DFT results

formula	symmetry	theory	result
Zr5Ga3S	P63/mcm	DFT (r2SCAN)	bare conduction-electron plasma energy Ep 2.35 eV; minimum Drude plasma frequency over polarization directions 2.18 eV; ħω of the lowest plasmon 17.03 eV; solar absorptivity of the opaque material 48 %; visible light transmission (VLT) through a 10 nm film 26 %; spectral extent of optical hyperbolicity 0.00 eV
SrCa2Mg9	R-3m	DFT (r2SCAN)	bare conduction-electron plasma energy Ep 4.60 eV; minimum Drude plasma frequency over polarization directions 4.50 eV; ħω of the lowest plasmon 9.96 eV; plasmonic figure of merit −ε′/ε″ at 633 nm 1.3; solar absorptivity of the opaque material 22 %; visible light transmission (VLT) through a 10 nm film 35 %
SrNiPdAs2	P4/nmm	DFT (r2SCAN)	bare conduction-electron plasma energy Ep 4.02 eV; minimum Drude plasma frequency over polarization directions 1.52 eV; ħω of the lowest plasmon 15.40 eV; plasmonic figure of merit −ε′/ε″ at 633 nm 0.69; solar absorptivity of the opaque material 42 %; visible light transmission (VLT) through a 10 nm film 50 %
YZrRu	P-62m	DFT (r2SCAN)	bare conduction-electron plasma energy Ep 2.42 eV; minimum Drude plasma frequency over polarization directions 2.20 eV; ħω of the lowest plasmon 9.13 eV; solar absorptivity of the opaque material 43 %; visible light transmission (VLT) through a 10 nm film 19 %; spectral extent of optical hyperbolicity 0.00 eV